Computed values

DFT-r2SCAN predicts that Mg₆SnO₈ in Fm-3m (absolute temperature 600 K) has a frequency below which heat is carried (50%) of 99 cm-1 and a frequency below which heat is carried (90%) of 285 cm-1.
DFT-r2SCAN gives Pb₄SnSe₃Te₂ in R3m a mean electron effective mass of 0.19 m_e.